1. Au5Al (P4/mmm): LDA formation energy per atom -0.17 eV/atom
2. Tl2CuSnCl6 (Fm-3m): r²SCAN+rVV10 density of states at the Fermi energy including spin-orbit interaction 0.12 per eV per atom